First-principles data

Crystal, Space group, Functional, Remark, Result
MgZnTeS, P3m1, r2SCAN+rVV10, -, net magnetic moment 0.00 μB/formula unit
YPtSi2, Immm, r2SCAN, -, magnetic moment per formula unit 0.00 μB
Mg2ZnS3, Cmc21, r2SCAN, -, total spin moment 0.00 μB per formula unit
Cs2HgSn, P-62m, r2SCAN, -, magnetic moment 0.00 μB/formula unit
MgZn7O8, Cm, r2SCAN, -, total spin moment 0.00 μB per formula unit
CaPbSiO5, P-1, r2SCAN, -, total magnetic moment 0.00 μB per formula unit
LiCu2O3, Pmmn, r2SCAN, -, net moment 0.00 μB/formula unit
Cr2MnB3, Cmcm, r2SCAN, the magnetic order is undecided, total magnetic moment 0.42 μB/formula unit